SrCuS2 (space group Cmcm); PBEsol+DMFT; electronic specific-heat coefficient γ 1.260 mJ/(mol K²)
IrLuRa2O6 (space group Fm-3m); DFT (r2SCAN); energy above the convex hull 0.0 meV per atom; cohesive energy per atom 5.70 eV/atom; N(EF) 0.30 per eV per atom; bare electronic specific heat coefficient γ 7.1 mJ/(mol K²); density 10.35 g/cm3; formation energy per atom including spin-orbit coupling -2.565 eV/atom
UCl3·6H2O (space group P2/c); r2SCAN+rVV10; vibrational entropy at 50 K 46 J/(mol K); vibrational entropy at 100 K 128 J/(mol K); vibrational entropy at 200 K 273 J/(mol K); vibrational entropy at 298 K 387 J/(mol K); vibrational entropy at 600 K 636 J/(mol K); vibrational entropy at 1000 K 847 J/(mol K)
ZnCo3Y4 (space group Pmm2), (010) in-plane biaxial strain of +1%, no out-of-plane cell relaxation; PBEsol+DMFT; electronic specific-heat coefficient γ 39.088 mJ/(mol K²)
vacancy-ordered double perovskite Cs2TeI6; r2SCAN+rVV10; vibrational entropy at 50 K 158.4 J/(mol K); vibrational entropy at 100 K 288.9 J/(mol K); vibrational entropy at 200 K 436.5 J/(mol K); vibrational entropy at 298 K 524.7 J/(mol K); vibrational entropy at 600 K 680.4 J/(mol K); vibrational entropy at 1000 K 794.7 J/(mol K)
AgRh2Ca5 (space group I4/mcm); DFT (r2SCAN); energy above the convex hull 0.0 meV per atom; cohesive energy per atom 3.37 eV/atom; N(EF) 0.48 per eV per atom; bare electronic specific heat coefficient γ 9.04 mJ/(mol K²); density 4.03 g/cm3
chalcopyrite GaCuTe2; r2SCAN+rVV10, harmonic, at constant volume; r2SCAN harmonic phonon heat capacity at 298 K 95.6 J/(mol K)
Sn2PbMgTe4 (space group P2/m); DFT-PBEsol; frequency of the lowest Γ-point optical mode (negative values denote imaginary frequencies) 30.65 cm-1; average linear thermal expansion coefficient at 300 K 19.91 ppm/K; Grüneisen parameter at 300 K 2.111; Cp at 300 K 203.60 J/(mol K); entropy at 298.15 K 392.80 J/(mol K)